Simulation summary

With r2SCAN+rVV10, we obtain for Y3PTe2 (C2/m) a Bader partial charge averaged over Y sites of 1.70 e, a Bader partial charge averaged over P sites of -2.18 e and a Bader partial charge averaged over Te sites of -1.46 e.
With r2SCAN+rVV10, we obtain for ZnCs2Po2 (Ibam, no. 72) an average volume per atom of 44.7 Å³/atom.
Calculations on TaON (I41md) with r²SCAN yield an effective mass of holes in the a–b plane of 0.49 mₑ and a mh* along c of 1.2 mₑ.
Calculations on Rb2Ag2VTe4 (rubidium silver vanadium telluride) (C222, no. 21) with r2SCAN+rVV10 yield a formation energy per atom of -0.64 eV atom⁻¹.
Calculations on a random alloy of CdSnxGe1−xAs2 (x = 0.5) (I-42d, no. 122) with r2SCAN+rVV10 yield a mixing enthalpy ΔH_mix of 5.6 meV/atom, an interaction parameter Ω of 0.090 eV per shared site, a calculated density of 5.62 g/cm3 and a volume expansion relative to Vegard's rule of 0.0 %.
Calculations on MgSe2O6F2 (P-3, no. 147) with r2SCAN+rVV10 yield a stiffness matrix element C11 of 57.7 GPa, a stiffness matrix element C12 of 3.6 GPa, a stiffness matrix element C13 of 14.1 GPa, a stiffness matrix element C33 of 30.8 GPa, a stiffness matrix element C44 of 13.9 GPa and a stiffness matrix element C14 of -5.2 GPa.
With r2SCAN+rVV10, we obtain for Rb3CuAu2Cl9 (rubidium copper gold chloride) (P-3m1, no. 164) a density of states at the Fermi level with spin-orbit coupling of 0.18 per eV per atom.
Calculations on antisite sulfur on the bismuth sublattice in BiPS4 (bismuth thiophosphate) (Ibca, no. 73) (crystallographic site 8e, x/a = 0, y/b = 0.25, z/c = 0.11) with DD-RSH-CAM yield a (+1/-1) defect level above the top of the valence band of 0.87 eV and a (+1/-1) defect level below the bottom of the conduction band of 1.65 eV.
Calculations on the Pt-Cu-Zn compound PtCu2Zn6 (P-3m1, no. 164) with r²SCAN yield a ρλ figure of merit along the worst transport axis of 13.3 ×10⁻¹⁶ Ω m².
Calculations on MoScSbO6 (C2/c, no. 15) with r2SCAN+rVV10 yield a total magnetic moment per atom of 0.00 Bohr magnetons per atom.
With PET-OMAD-S (machine-learned potential), we obtain for the Ta-Ru compound Ta15Ru (Pm-3m, no. 221) a bulk elastic modulus of 185 GPa.
Calculations on InxGa1−xP (x = 0.6875)/InP grown on InP(001) with HSE06 with spin–orbit coupling yield a conduction band discontinuity ΔEc (positive if higher in InP) of -0.075 eV, a valence band discontinuity ΔEv (positive if higher in In0.6875Ga0.3125P) of 0.130 eV, a calculated Eg(In0.6875Ga0.3125P) of 1.329 eV and a calculated Eg(InP) of 1.384 eV.
With SOGGA11-X, we obtain for HgCd3SeTe3 (P1, no. 1) a calculated widest DOS gap near the Fermi level EF of 2.502 eV and a calculated occupied-unoccupied gap of 2.502 eV.
Calculations on Sr6Ni5O15 (R32) with r2SCAN+U yield an onset of opposite-spin states below the top of the valence band of 0.10 eV and an energy separation between the spin-up and spin-down conduction band minima of 0.01 eV.
With r²SCAN, we obtain for HfPdAgAl (F-43m) a wavelength at the reflectance minimum of 500 nm and a reflectance at the dip minimum of 36 %.
With r²SCAN, we obtain for the Rh-Ir-Zn compound Rh5Ir2Zn (I4/mmm, no. 139) a CIELAB lightness L* of 90, a colour parameter a* of 0.00, a CIE b* of 4 and a C* of 4.
Calculations on GaCr5S8 (Cm) with r²SCAN yield a Ga 4s orbital occupancy per atom of 1.8, an occupied Ga 4s band centre relative to the VBM of -3.76 eV, a Ga 4p orbital occupancy per atom of 0.9, a Cr 3d orbital occupancy per atom of 4.7, an occupied Cr 3d band centre relative to the VBM of -2.25 eV and a S 3p orbital occupancy per atom of 4.6.
Calculations on the Co-Ni-Pt compound Co4NiPt (P6/mmm, no. 191) with r²SCAN yield a distance between nearest cobalt atoms of 2.33 Å and a Ni–Pt nearest-neighbor distance of 2.49 Å.
With rVV10, we obtain for FeF4 (iron tetrafluoride) (Cmmm, no. 65) (remark: not the ground state) a calculated density of 3.454 g/cm3, a mean nearest-neighbour distance of 1.825 Å, a unit cell dimension a of 5.972 Å, a lattice constant b of 6.931 Å, a c lattice constant of 3.062 Å and an average distance from the F site to the atoms in its nearest-neighbour shell of 1.890 Å.
Calculations on Sc3AlN4 (scandium aluminum nitride) (Pmmn, no. 59) with r²SCAN yield an average volume per atom of 10.6 Å³/atom.
With r2SCAN with HSE06 band edges, we obtain for interstitial Y in YWN3 (P21/m) (in equilibrium with the phases into which the crystal would decompose) an E_form (EF at midgap) of 1.35 eV.
Calculations on BiY4As2Te (P2/m, no. 10) with r2SCAN+rVV10 yield a small-sphere absorption in water over the 400–700 nm range of 10 μm²/μm³ and a small-sphere absorption in water over the 700–1350 nm range of 6.3 μm²/μm³.
Calculations on the La-Ni-Au compound La8NiAu2 (C2/m, no. 12) with r²SCAN yield a real part of the dielectric function at 633 nm of -11 and an ε2 at 633 nm of 23.
With r²SCAN, we obtain for the Th-Au-Hg compound ThAu2Hg (Fm-3m, no. 225) an average volume per atom of 22.6 Å³/atom.
Calculations on amorphous Al59Hf41 oxide with r2SCAN+rVV10 (remark: a learned potential made the glass; this method failed its lab check; its conductivities tend to be low) yield a κAF(300 K) of 0.964 W/m·K and a thermal diffusivity α at room temperature of 0.379 mm²/s.
Calculations on the Sr-La-Mg-In compound Sr2La2MgIn3 (R3m, no. 160) with HSE (remark: doubtful: it includes the strain energy of another functional's geometry) yield a formation energy per atom of -0.43 eV atom⁻¹.
With r2SCAN+rVV10, we obtain for K2CuMnSe4 (potassium copper manganese selenide) (Fddd, no. 70) a saturation magnetisation μ_0M_s of 0.11 T and a P(EF) of 100 %.
Calculations on a sheet of WMo2O8 (tungsten molybdenum oxide) (P-3m1, no. 164) (2 ML) with r2SCAN+rVV10 yield a cleavage energy Ecl of 0.59 J/m2.
Calculations on Co4Ni4N (I4/mmm) (+1.2% uniaxial strain along [001]) with HSE (remark: doubtful) yield an average volume per atom of 11.1 Å³/atom.
With r2SCAN+rVV10 shifted to the HSE06 gap, we obtain for Tl2Y2ZrSe6 (C2/m) a static index of refraction (electronic only) of 2.73, an ion-clamped dielectric constant of 7.46, a n(589 nm) of 3.15, a long-wavelength birefringence of 0.068, a birefringence at 589 nm of 0.257 and a photon energy hν at the 1 per micron onset of direct absorption of 2.22 eV.
Calculations on Tl2NiPtO6 (C2/m) with r2SCAN+U yield a Vzz at the Tl nucleus of -23.0 ×10²¹ V/m², a thallium electric field gradient (EFG) asymmetry parameter of 0.24, a Vzz at the Ni nucleus of 7.24 ×10²¹ V/m², a nickel electric field gradient (EFG) asymmetry parameter of 0.11, an absolute value of the nuclear quadrupole coupling constant of nickel of 28.3 MHz and a highest ν_NQR(Ni) of 14.2 MHz.
With r²SCAN, we obtain for the Ta-Nb-Fe compound Ta6NbFe5 (Immm, no. 71) a Ta–Fe nearest-neighbor distance of 2.62 Å and a Ta–Nb nearest-neighbor distance of 2.72 Å.